Computed values

Calculations on melt-quenched amorphous C-Si-H-N (25 at.% Si, 16 at.% H and 6 at.% N, balance C, 2.309 g/cc) with r2SCAN with HSE06's shift (remark: a learned potential made the glass; this method failed a lab check: refractive index) yield an index of refraction at 633 nm of 2.782.